{"compound": "rhombohedral Zn2GaV3O8", "space_group": "#148", "method": "r2SCAN+U", "molar heat capacity at constant volume at 50 K [J/(mol K)]": 24, "molar heat capacity at constant volume at 100 K [J/(mol K)]": 87, "molar heat capacity at constant volume at 200 K [J/(mol K)]": 199, "molar heat capacity at constant volume at 298 K [J/(mol K)]": 262, "molar heat capacity at constant volume at 600 K [J/(mol K)]": 323, "molar heat capacity at constant volume at 1000 K [J/(mol K)]": 339}
{"compound": "tetragonal Na4OI2", "space_group": "#139", "method": "r²SCAN", "molar heat capacity at constant volume at 50 K [J/(mol K)]": 67.2, "molar heat capacity at constant volume at 100 K [J/(mol K)]": 117.6, "molar heat capacity at constant volume at 200 K [J/(mol K)]": 153.3, "molar heat capacity at constant volume at 298 K [J/(mol K)]": 163.8, "molar heat capacity at constant volume at 600 K [J/(mol K)]": 171.5, "molar heat capacity at constant volume at 1000 K [J/(mol K)]": 173.6}
{"compound": "rhombohedral CdIn4P4S", "space_group": "#160", "method": "r2SCAN+rVV10", "molar heat capacity at constant volume at 50 K [J/(mol K)]": 77, "molar heat capacity at constant volume at 100 K [J/(mol K)]": 137, "molar heat capacity at constant volume at 200 K [J/(mol K)]": 204, "molar heat capacity at constant volume at 298 K [J/(mol K)]": 226, "molar heat capacity at constant volume at 600 K [J/(mol K)]": 243, "molar heat capacity at constant volume at 1000 K [J/(mol K)]": 247}
{"compound": "tetragonal GeSi2As4", "space_group": "#121", "method": "r²SCAN", "molar heat capacity at constant volume at 50 K [J/(mol K)]": 43.4, "molar heat capacity at constant volume at 100 K [J/(mol K)]": 92.4, "molar heat capacity at constant volume at 200 K [J/(mol K)]": 140.7, "molar heat capacity at constant volume at 298 K [J/(mol K)]": 157.5, "molar heat capacity at constant volume at 600 K [J/(mol K)]": 170.1, "molar heat capacity at constant volume at 1000 K [J/(mol K)]": 172.9}
{"compound": "Rh2O3(II)-type Al2O3", "method": "r²SCAN", "molar heat capacity at constant volume at 50 K [J/(mol K)]": 1.5, "molar heat capacity at constant volume at 100 K [J/(mol K)]": 13.5, "molar heat capacity at constant volume at 200 K [J/(mol K)]": 52.5, "molar heat capacity at constant volume at 298 K [J/(mol K)]": 79.5, "molar heat capacity at constant volume at 600 K [J/(mol K)]": 110.0, "molar heat capacity at constant volume at 1000 K [J/(mol K)]": 119.0, "measured": "Al2O3 (R-3c): heat capacity = 78 J/(mol K) (ceramic, 99% alumina)"}
{"compound": "rhombohedral YAg3S3", "space_group": "#148", "method": "r²SCAN", "molar heat capacity at constant volume at 50 K [J/(mol K)]": 77.7, "molar heat capacity at constant volume at 100 K [J/(mol K)]": 122.5, "molar heat capacity at constant volume at 200 K [J/(mol K)]": 156.1, "molar heat capacity at constant volume at 298 K [J/(mol K)]": 165.9, "molar heat capacity at constant volume at 600 K [J/(mol K)]": 172.2, "molar heat capacity at constant volume at 1000 K [J/(mol K)]": 173.6}
{"compound": "hexagonal Zr5CSb3", "space_group": "#193", "method": "r²SCAN", "molar heat capacity at constant volume at 50 K [J/(mol K)]": 61.2, "molar heat capacity at constant volume at 100 K [J/(mol K)]": 136.8, "molar heat capacity at constant volume at 200 K [J/(mol K)]": 189.9, "molar heat capacity at constant volume at 298 K [J/(mol K)]": 207.0, "molar heat capacity at constant volume at 600 K [J/(mol K)]": 219.6, "molar heat capacity at constant volume at 1000 K [J/(mol K)]": 222.3}
{"compound": "alpha-Cs3Sb2Cl9", "space_group": "P-3m1", "method": "r2SCAN+rVV10", "molar heat capacity at constant volume at 50 K [J/(mol K)]": 195, "molar heat capacity at constant volume at 100 K [J/(mol K)]": 277, "molar heat capacity at constant volume at 200 K [J/(mol K)]": 325, "molar heat capacity at constant volume at 298 K [J/(mol K)]": 337, "molar heat capacity at constant volume at 600 K [J/(mol K)]": 346, "molar heat capacity at constant volume at 1000 K [J/(mol K)]": 349}
{"compound": "tetragonal BaAgSeF", "space_group": "#129", "method": "r²SCAN", "molar heat capacity at constant volume at 50 K [J/(mol K)]": 45.2, "molar heat capacity at constant volume at 100 K [J/(mol K)]": 74.4, "molar heat capacity at constant volume at 200 K [J/(mol K)]": 91.6, "molar heat capacity at constant volume at 298 K [J/(mol K)]": 96.0, "molar heat capacity at constant volume at 600 K [J/(mol K)]": 98.8, "molar heat capacity at constant volume at 1000 K [J/(mol K)]": 99.6}
{"compound": "monoclinic VOF3", "space_group": "#14", "method": "r2SCAN+rVV10", "molar heat capacity at constant volume at 50 K [J/(mol K)]": 21.0, "molar heat capacity at constant volume at 100 K [J/(mol K)]": 46.5, "molar heat capacity at constant volume at 200 K [J/(mol K)]": 78.5, "molar heat capacity at constant volume at 298 K [J/(mol K)]": 94.5, "molar heat capacity at constant volume at 600 K [J/(mol K)]": 114.0, "molar heat capacity at constant volume at 1000 K [J/(mol K)]": 120.5}
{"compound": "FeI2", "space_group": "C2/m", "method": "r2SCAN+U+rVV10", "molar heat capacity at constant volume at 50 K [J/(mol K)]": 40.8, "molar heat capacity at constant volume at 100 K [J/(mol K)]": 62.1, "molar heat capacity at constant volume at 200 K [J/(mol K)]": 71.1, "molar heat capacity at constant volume at 298 K [J/(mol K)]": 73.2, "molar heat capacity at constant volume at 600 K [J/(mol K)]": 74.4, "molar heat capacity at constant volume at 1000 K [J/(mol K)]": 74.7, "measured": "FeI2 (P-3m1): heat capacity = 20.12 cal/(mol K) (298 K)"}
{"compound": "kröhnkite-type Na2Mn(SO4)2·2H2O", "method": "r2SCAN+U", "molar heat capacity at constant volume at 50 K [J/(mol K)]": 61, "molar heat capacity at constant volume at 100 K [J/(mol K)]": 139, "molar heat capacity at constant volume at 200 K [J/(mol K)]": 226, "molar heat capacity at constant volume at 298 K [J/(mol K)]": 283, "molar heat capacity at constant volume at 600 K [J/(mol K)]": 374, "molar heat capacity at constant volume at 1000 K [J/(mol K)]": 418}
{"compound": "monoclinic Gd2SiO5", "space_group": "#15", "method": "r²SCAN", "molar heat capacity at constant volume at 50 K [J/(mol K)]": 28.0, "molar heat capacity at constant volume at 100 K [J/(mol K)]": 66.4, "molar heat capacity at constant volume at 200 K [J/(mol K)]": 118.4, "molar heat capacity at constant volume at 298 K [J/(mol K)]": 146.4, "molar heat capacity at constant volume at 600 K [J/(mol K)]": 180.8, "molar heat capacity at constant volume at 1000 K [J/(mol K)]": 192.0}
{"compound": "trigonal YGaIrO6", "space_group": "#163", "method": "r²SCAN", "molar heat capacity at constant volume at 50 K [J/(mol K)]": 25.2, "molar heat capacity at constant volume at 100 K [J/(mol K)]": 67.5, "molar heat capacity at constant volume at 200 K [J/(mol K)]": 132.3, "molar heat capacity at constant volume at 298 K [J/(mol K)]": 169.2, "molar heat capacity at constant volume at 600 K [J/(mol K)]": 207.0, "molar heat capacity at constant volume at 1000 K [J/(mol K)]": 217.8}
{"compound": "AgRu(PO4)2", "space_group": "C2/m", "method": "r²SCAN", "molar heat capacity at constant volume at 50 K [J/(mol K)]": 36, "molar heat capacity at constant volume at 100 K [J/(mol K)]": 83, "molar heat capacity at constant volume at 200 K [J/(mol K)]": 156, "molar heat capacity at constant volume at 298 K [J/(mol K)]": 200, "molar heat capacity at constant volume at 600 K [J/(mol K)]": 262, "molar heat capacity at constant volume at 1000 K [J/(mol K)]": 284}
{"compound": "monoclinic As2O3", "space_group": "#4", "method": "r2SCAN+rVV10", "molar heat capacity at constant volume at 50 K [J/(mol K)]": 23.5, "molar heat capacity at constant volume at 100 K [J/(mol K)]": 45.0, "molar heat capacity at constant volume at 200 K [J/(mol K)]": 76.0, "molar heat capacity at constant volume at 298 K [J/(mol K)]": 94.5, "molar heat capacity at constant volume at 600 K [J/(mol K)]": 115.0, "molar heat capacity at constant volume at 1000 K [J/(mol K)]": 121.0, "measured": "As2O3 (phase not stated): heat capacity = 95.65 J/(mol K)"}
{"compound": "trigonal CaPbMnCl6", "space_group": "#163", "method": "r2SCAN+U+rVV10", "molar heat capacity at constant volume at 50 K [J/(mol K)]": 87.3, "molar heat capacity at constant volume at 100 K [J/(mol K)]": 157.5, "molar heat capacity at constant volume at 200 K [J/(mol K)]": 202.5, "molar heat capacity at constant volume at 298 K [J/(mol K)]": 214.2, "molar heat capacity at constant volume at 600 K [J/(mol K)]": 221.4, "molar heat capacity at constant volume at 1000 K [J/(mol K)]": 223.2}
{"compound": "pyrite-type PtP2", "method": "r²SCAN", "molar heat capacity at constant volume at 50 K [J/(mol K)]": 8.4, "molar heat capacity at constant volume at 100 K [J/(mol K)]": 25.2, "molar heat capacity at constant volume at 200 K [J/(mol K)]": 50.4, "molar heat capacity at constant volume at 298 K [J/(mol K)]": 61.5, "molar heat capacity at constant volume at 600 K [J/(mol K)]": 71.1, "molar heat capacity at constant volume at 1000 K [J/(mol K)]": 73.5}
{"compound": "cubic Li10B14O25Cl2", "space_group": "#196", "method": "r²SCAN", "molar heat capacity at constant volume at 50 K [J/(mol K)]": 46, "molar heat capacity at constant volume at 100 K [J/(mol K)]": 199, "molar heat capacity at constant volume at 200 K [J/(mol K)]": 495, "molar heat capacity at constant volume at 298 K [J/(mol K)]": 709, "molar heat capacity at constant volume at 600 K [J/(mol K)]": 1040, "molar heat capacity at constant volume at 1000 K [J/(mol K)]": 1173}
{"compound": "Ag2TeO5", "space_group": "Cc", "method": "r²SCAN", "molar heat capacity at constant volume at 50 K [J/(mol K)]": 37.6, "molar heat capacity at constant volume at 100 K [J/(mol K)]": 75.2, "molar heat capacity at constant volume at 200 K [J/(mol K)]": 127.2, "molar heat capacity at constant volume at 298 K [J/(mol K)]": 156.0, "molar heat capacity at constant volume at 600 K [J/(mol K)]": 185.6, "molar heat capacity at constant volume at 1000 K [J/(mol K)]": 194.4}
{"compound": "tetragonal CaMg2MnS4", "space_group": "#139", "method": "r²SCAN", "molar heat capacity at constant volume at 50 K [J/(mol K)]": 38.4, "molar heat capacity at constant volume at 100 K [J/(mol K)]": 108.0, "molar heat capacity at constant volume at 200 K [J/(mol K)]": 166.4, "molar heat capacity at constant volume at 298 K [J/(mol K)]": 183.2, "molar heat capacity at constant volume at 600 K [J/(mol K)]": 195.2, "molar heat capacity at constant volume at 1000 K [J/(mol K)]": 197.6}
{"compound": "tetragonal BaPtSn3", "space_group": "#107", "method": "r²SCAN", "molar heat capacity at constant volume at 50 K [J/(mol K)]": 65.5, "molar heat capacity at constant volume at 100 K [J/(mol K)]": 102.5, "molar heat capacity at constant volume at 200 K [J/(mol K)]": 118.5, "molar heat capacity at constant volume at 298 K [J/(mol K)]": 122.0, "molar heat capacity at constant volume at 600 K [J/(mol K)]": 124.0, "molar heat capacity at constant volume at 1000 K [J/(mol K)]": 124.5}
{"compound": "cubic ordered Hg0.25Cd0.75Se", "space_group": "#215", "method": "r2SCAN+rVV10", "molar heat capacity at constant volume at 50 K [J/(mol K)]": 23.4, "molar heat capacity at constant volume at 100 K [J/(mol K)]": 38.0, "molar heat capacity at constant volume at 200 K [J/(mol K)]": 46.2, "molar heat capacity at constant volume at 298 K [J/(mol K)]": 48.2, "molar heat capacity at constant volume at 600 K [J/(mol K)]": 49.4, "molar heat capacity at constant volume at 1000 K [J/(mol K)]": 49.8}
{"compound": "Cu3PSe2S2", "space_group": "Pmn21", "method": "r²SCAN", "molar heat capacity at constant volume at 50 K [J/(mol K)]": 57.6, "molar heat capacity at constant volume at 100 K [J/(mol K)]": 115.2, "molar heat capacity at constant volume at 200 K [J/(mol K)]": 165.6, "molar heat capacity at constant volume at 298 K [J/(mol K)]": 182.4, "molar heat capacity at constant volume at 600 K [J/(mol K)]": 195.2, "molar heat capacity at constant volume at 1000 K [J/(mol K)]": 197.6}
{"compound": "W5Si3-type Cr5Si3", "method": "r²SCAN", "molar heat capacity at constant volume at 50 K [J/(mol K)]": 15.2, "molar heat capacity at constant volume at 100 K [J/(mol K)]": 72.0, "molar heat capacity at constant volume at 200 K [J/(mol K)]": 144.0, "molar heat capacity at constant volume at 298 K [J/(mol K)]": 170.4, "molar heat capacity at constant volume at 600 K [J/(mol K)]": 192.0, "molar heat capacity at constant volume at 1000 K [J/(mol K)]": 196.8, "measured": "heat capacity = 184.5 J/(mol K) (298.15 K)"}
{"compound": "tetragonal CuAlS2", "space_group": "#115", "method": "r²SCAN", "molar heat capacity at constant volume at 50 K [J/(mol K)]": 20.4, "molar heat capacity at constant volume at 100 K [J/(mol K)]": 44.8, "molar heat capacity at constant volume at 200 K [J/(mol K)]": 74.4, "molar heat capacity at constant volume at 298 K [J/(mol K)]": 86.4, "molar heat capacity at constant volume at 600 K [J/(mol K)]": 96.0, "molar heat capacity at constant volume at 1000 K [J/(mol K)]": 98.4}
{"compound": "monoclinic MnPS3", "space_group": "#12", "method": "r2SCAN+rVV10", "molar heat capacity at constant volume at 50 K [J/(mol K)]": 24.0, "molar heat capacity at constant volume at 100 K [J/(mol K)]": 58.5, "molar heat capacity at constant volume at 200 K [J/(mol K)]": 92.5, "molar heat capacity at constant volume at 298 K [J/(mol K)]": 106.5, "molar heat capacity at constant volume at 600 K [J/(mol K)]": 119.5, "molar heat capacity at constant volume at 1000 K [J/(mol K)]": 122.5}
{"compound": "trigonal Sr3As2", "space_group": "#164", "method": "r2SCAN+rVV10", "molar heat capacity at constant volume at 50 K [J/(mol K)]": 58.0, "molar heat capacity at constant volume at 100 K [J/(mol K)]": 99.0, "molar heat capacity at constant volume at 200 K [J/(mol K)]": 117.0, "molar heat capacity at constant volume at 298 K [J/(mol K)]": 121.5, "molar heat capacity at constant volume at 600 K [J/(mol K)]": 124.0, "molar heat capacity at constant volume at 1000 K [J/(mol K)]": 124.5}
{"compound": "triclinic LaCuW2O8", "space_group": "#2", "method": "r²SCAN", "molar heat capacity at constant volume at 50 K [J/(mol K)]": 52, "molar heat capacity at constant volume at 100 K [J/(mol K)]": 113, "molar heat capacity at constant volume at 200 K [J/(mol K)]": 188, "molar heat capacity at constant volume at 298 K [J/(mol K)]": 228, "molar heat capacity at constant volume at 600 K [J/(mol K)]": 275, "molar heat capacity at constant volume at 1000 K [J/(mol K)]": 290}
{"compound": "ThTe2I2", "space_group": "C2/m", "method": "r2SCAN+rVV10", "molar heat capacity at constant volume at 50 K [J/(mol K)]": 75.0, "molar heat capacity at constant volume at 100 K [J/(mol K)]": 106.5, "molar heat capacity at constant volume at 200 K [J/(mol K)]": 119.5, "molar heat capacity at constant volume at 298 K [J/(mol K)]": 122.5, "molar heat capacity at constant volume at 600 K [J/(mol K)]": 124.0, "molar heat capacity at constant volume at 1000 K [J/(mol K)]": 124.5}
{"compound": "cubic Sr6Al7O16", "space_group": "#220", "method": "r²SCAN", "molar heat capacity at constant volume at 50 K [J/(mol K)]": 84, "molar heat capacity at constant volume at 100 K [J/(mol K)]": 226, "molar heat capacity at constant volume at 200 K [J/(mol K)]": 426, "molar heat capacity at constant volume at 298 K [J/(mol K)]": 534, "molar heat capacity at constant volume at 600 K [J/(mol K)]": 658, "molar heat capacity at constant volume at 1000 K [J/(mol K)]": 699}
{"compound": "rhombohedral Pt3GaO8", "space_group": "#166", "method": "r2SCAN+rVV10", "molar heat capacity at constant volume at 50 K [J/(mol K)]": 34, "molar heat capacity at constant volume at 100 K [J/(mol K)]": 76, "molar heat capacity at constant volume at 200 K [J/(mol K)]": 161, "molar heat capacity at constant volume at 298 K [J/(mol K)]": 216, "molar heat capacity at constant volume at 600 K [J/(mol K)]": 274, "molar heat capacity at constant volume at 1000 K [J/(mol K)]": 289}